When tetragonal ScCu4Zn2 in I4/mmm is calculated with r²SCAN, the unit-cell volume is 190.4 Å³ and the number of formula units Z is 2. We ran SevenNet-l3i5 (machine-learned potential) on TiIrGeSi in Cmmm and found that its unit cell volume is 234.3 Å³ and its number of atoms in the cell is 16. When hexagonal CdO in P63/mmc is calculated with DFT-LDA, the unit cell volume is 59.26 Å³, the number of atoms in the cell is 4 and the volume per atom is 14.82 Å³. When monoclinic AgTl2CoF6 in C2/m is calculated with PBE+U, the conventional cell volume (Z = 2) is 321.2 Å³.